bilayer ZrGeTe4 by r2SCAN+rVV10 -> out-of-plane interlayer force constant per unit area 40.7 GPa/nm, interlayer shear stiffness 23.8 GPa/nm, vdW gap between facing atomic planes 0.617 angstrom